Calculated properties

| compound | space group | theory | cell volume V (Z = 2) [Å³] |
|---|---|---|---|
| Au3YP2 | C2/m | r2SCAN meta-GGA | 250.0 |